Within PBEsol, with HSE06's band energies, Ag2BeSnS4 [I-42m] is found to have a share of electron resistivity from LA and TA phonon scattering (nearest 5%) of 0.00 %, an electron momentum scattering time of 61 fs, a μe (best axis, full e–ph matrix elements) of 460 cm2/V·s, an absolute value of the Seebeck coefficient S at n = 10¹⁸ cm⁻³ (n-type, same model) of 280 μV K⁻¹, a HSE06 electron DOS effective mass of 0.24 mₑ and a basal-plane electron mobility (tetragonal, trigonal or hexagonal crystal) of 460 cm2/V·s.